Simulation summary

Formula & Space group & Method & Remark & Result \\
\hline
LaBa$_{2}$AsO$_{6}$ & Fm$\bar{3}$m, no. 225 & r2SCAN meta-GGA & - & E$_{hull}$ 78 meV/atom; cohesion energy 5.56 eV per atom; mass density 6.52 g/cm3 \\
HgCeBr$_{6}$ & P$\bar{3}$1m, no. 162 & r²SCAN+rVV10 & - & E$_{hull}$ 57 meV/atom; cohesion energy 2.99 eV per atom; mass density 5.08 g/cm3; formation energy per atom including spin-orbit coupling -1.243 eV per atom \\
Na$_{2}$YbMoO$_{8}$P & Ibca, no. 73 & r2SCAN meta-GGA & - & E$_{hull}$ 14 meV/atom; cohesion energy 5.38 eV per atom; mass density 4.30 g/cm3; formation energy per atom including spin-orbit coupling -2.622 eV per atom \\
PbRbCs$_{2}$F$_{6}$ & R$\bar{3}$m, no. 166 & r2SCAN meta-GGA & - & E$_{hull}$ 40 meV/atom; cohesion energy 3.71 eV per atom; mass density 4.57 g/cm3; formation energy per atom including spin-orbit coupling -2.660 eV per atom \\
TiSc$_{2}$Te$_{4}$ & C2/m, no. 12 & r²SCAN+rVV10 & - & E$_{hull}$ 0.0 meV/atom; cohesion energy 4.61 eV per atom; mass density 5.58 g/cm3; formation energy per atom including spin-orbit coupling -1.260 eV per atom \\
MoLiCs$_{2}$Br$_{6}$ & Fm$\bar{3}$m, no. 225 & r²SCAN+U+rVV10 & - & E$_{hull}$ 1 meV/atom; mass density 4.58 g/cm3 \\
Sc$_{3}$Tl$_{2}$CsF$_{12}$ & R$\bar{3}$m, no. 166 & r2SCAN meta-GGA & - & E$_{hull}$ 16 meV/atom; cohesion energy 5.15 eV per atom; mass density 4.41 g/cm3; formation energy per atom including spin-orbit coupling -3.600 eV per atom \\
K3NpMo2O10 & P-1 & r²SCAN+U & - & E$_{hull}$ 0.0 meV/atom; mass density 4.14 g/cm3 \\
TiFeCs$_{2}$S$_{4}$ & Fddd, no. 70 & r²SCAN+rVV10 & - & E$_{hull}$ 2 meV/atom; cohesion energy 4.36 eV per atom; mass density 3.45 g/cm3 \\
Na2LiGdBr6 & R3 & r²SCAN+rVV10 & - & E$_{hull}$ 23 meV/atom; cohesion energy 3.60 eV per atom; mass density 3.99 g/cm3 \\
C$_{16}$H$_{12}$FNO$_{2}$S & P$\bar{1}$, no. 2 & r²SCAN+rVV10 & - & E$_{hull}$ 281 meV/atom; cohesion energy 5.15 eV per atom; mass density 1.56 g/cm3 \\
Bi$_{2}$SmO$_{4}$Cl & P4/mmm, no. 123 & r2SCAN meta-GGA & 4f levels left out & E$_{hull}$ 0.0 meV/atom; mass density 8.07 g/cm3; formation energy per atom including spin-orbit coupling -2.112 eV per atom \\